formula & symmetry & functional & result \\
\hline
trigonal W$_3$Se$_2$S$_4$ & P$\bar{3}$m1 & r²SCAN+D4 & unit cell volume 342.9 Å³; number of formula units Z 2 \\
tetragonal BaMgSi & P4/nmm & DFT-PBEsol & unit cell volume (6 atoms) 163.3 Å³ \\
trigonal Hf$_2$SSe$_3$ & P3m1 & DFT (LDA) & unit cell volume 270.6 Å³; number of atoms in the cell 12 \\
trigonal RbMgAsCl$_6$ & P312 & DFT-PBEsol & volume of the conventional unit cell 264.4 Å³; number of atoms in the cell 9 \\
rock-salt SnTe & Fm$\bar{3}$m & SevenNet-0 (machine-learned potential) & cell volume 263.3 Å³; number of atoms in the cell 8; volume per atom 32.91 Å³ \\
Cu & - & DFT-r2SCAN & unit cell volume 45.93 Å³; number of atoms in the cell 4 \\
tetragonal Nd$_2$Cu$_2$Cd & P4/mbm & DFT-r2SCAN & unit cell volume 228.2 Å³; number of formula units Z 2 \\
monoclinic MgCd$_3$S$_3$Se & Pm & DFT-r2SCAN & unit-cell volume 204.1 Å³; number of atoms in the cell 8; volume per atom 25.51 Å³ \\
orthorhombic Ba$_2$BiSb$_2$ & Immm & optB88-vdW & volume of the unit cell (Z = 2) 386.6 Å³ \\
monoclinic Sc$_2$RuIrZn$_2$ & Pm & DFT-r2SCAN & unit cell volume (6 atoms) 95.40 Å³ \\
orthorhombic ZrTaN$_3$ & Pnma & DFT-r2SCAN & unit-cell volume (20 atoms) 214.6 Å³ \\
monoclinic SnBeS$_2$ & Cm & PBE+D3(BJ) & conventional cell volume (Z = 2) 157.4 Å³ \\
CSi3 & Fmm2 & GFN1-xTB (tight binding) & conventional cell volume 267.8 Å³; number of atoms in the cell 16 \\
RhTh3Te2 & P4/mmm & r²SCAN+rVV10 & conventional cell volume (6 atoms) 158.5 Å³ \\
La8IrRuZn6 & Cmmm & DFT-PBEsol & conventional cell volume (Z = 2) 773.4 Å³ \\
Hf3Se2 & I4/mmm & optB88-vdW & unit cell volume 218.5 Å³; number of atoms in the cell 10; volume per atom 21.85 Å³ \\
Ruddlesden–Popper Sr$_3$Ru$_2$O$_7$ & I4/mmm & DFT-HSE06 & volume of the unit cell (24 atoms) 310.8 Å³ \\
V8GaC4 & C2/m & DFT-r2SCAN & cell volume V (26 atoms) 289.4 Å³ \\
Cd$_{2}$Rb$_{3}$KCl$_{4}$Br$_{4}$ & No. 38 & MS1 & unit cell volume 956.0 Å³; number of atoms in the cell 28 \\
rhombohedral NiAuAg$_2$ & R3m & DFT-PBEsol & unit cell volume (hexagonal axes) 182.8 Å³; number of formula units Z 3 \\
hexagonal MgNi$_3$B$_2$ & P6$_2$22 & DFT-r2SCAN & unit cell volume 176.6 Å³; number of formula units Z 3 \\
tetragonal Pb$_2$HfTiO$_6$ & P4/mmm & LDA+U & unit-cell volume 127.0 Å³; number of atoms in the cell 10 \\
monoclinic Rb$_2$K$_3$Cl$_5$ & C2/m & PET-MAD-S 1.6 (machine-learned potential) & cell volume 565.8 Å³; number of formula units Z 2 \\
rhombohedral CuTlF$_4$ & R$\bar{3}$m & vdW-DF-cx & unit cell volume (hexagonal axes, 18 atoms) 238.3 Å³ \\
orthorhombic Hf$_3$Co & Cmcm & PET-OMat-S (machine-learned potential) & volume of the unit cell (16 atoms) 306.9 Å³ \\
tetragonal SrAu$_4$Bi$_4$ & I4/m & HSEsol & cell volume V (Z = 2) 475.3 Å³; volume per atom 26.41 Å³ \\
monoclinic Ga$_4$Se$_3$S & Cm & rVV10 & unit cell volume 396.9 Å³; number of formula units Z 2 \\
trigonal Ba$_3$MgTaNbO$_9$ & P3m1 & DFT-r2SCAN & unit-cell volume 205.7 Å³; number of formula units Z 1; volume per atom 13.71 Å³ \\
monoclinic Si$_4$Ge$_2$SnC & Cm & PET-OMat-S (machine-learned potential) & volume of the conventional unit cell 329.0 Å³; number of formula units Z 2; volume per atom 20.56 Å³ \\
RbKTiCl6 & F-43m & DFT-PBE & volume of the conventional unit cell (Z = 4) 1033 Å³ \\
FrNa2AsS4 & I-42m & r²SCAN+rVV10 & conventional cell volume (16 atoms) 455.4 Å³ \\
tetragonal Li$_2$BaTiS$_4$ & I$\bar{4}$2m & DFT-PBE & volume of the conventional unit cell 371.7 Å³; number of formula units Z 2 \\